First-principles data

crystal, symmetry, system, method, remark, me* [m_e]
C₁₀H₈N₂O, P1̄, -, r²SCAN+rVV10, -, 14.00
Ca3 Ge1 Se4, Pmm2, -, r²SCAN+rVV10, -, 0.41
Ga1 In1 S2 Se1, Cm, -, DFT-r2SCAN, -, 0.21
As1 Br2 F1, Cm, -, DFT (LDA), -, 0.63
calcium aluminum selenide CaAl₂Se₄, P4/nbm, -, r²SCAN+rVV10, -, 0.42
Ca6ZrS8, Fm-3m, -, MS-B86bl, -, 0.76
HgRuCl6, C2/m, -, r²SCAN+rVV10, -, 11.00
CsCeSeS, P-6m2, -, r²SCAN+rVV10, -, 1.30
YAlIn2N4, P-42m, -, DFT-r2SCAN, -, 0.20
C₁₂H₁₆CdN₂S₈, C2/m, "biaxially strained by +1.6% in the (010) plane, cell otherwise fixed", HSE06+D3(BJ), -, 1.79
Ag1 Au1 Cs2 P2 Rb2, C2, "[010], [100] shear strain component = +1.2%", TASK, -, 0.51
Mg2RuH6, Fm-3m, -, DFT-HSE06, -, 0.69
Mg3 S5 Se1 Zn3, P1, +2.4% axial strain in the [100] direction, DFT-r2SCAN, -, 0.23
iron uranium selenide FeUSe₃, Cmcm, -, DFT-r2SCAN, -, 9.50
mercury thallium telluride HgTl₂Te, R3̄m, -, r²SCAN+rVV10, -, 0.14
calcium cobalt neptunium oxide CaCoNpO₆, P3̄1c, -, r²SCAN+U, -, 45.00
CuVP2S6, P1, -, r²SCAN+rVV10, -, 8.60
zirconium vanadium oxide ZrVO₄, Cmmm, -, r²SCAN+U, -, 1.20
C₁₄H₂₀O₈, C2, -, r²SCAN+rVV10, -, 12.00
cesium gold selenide CsAuSe, Cmcm, -, r²SCAN+rVV10, -, 0.39
KNbO3, Amm2, at 5 GPa, mTASK, -, 0.50
C1 N2 Zn1, R3̄m, -, mBJ, -, 0.77
C₁₈H₁₇FO₂S, P1̄, -, r²SCAN+rVV10, -, 8.30
FePtSb6, C2/m, -, DFT-r2SCAN, doubtful: the gap is so narrow that the bands may be inverted, 0.07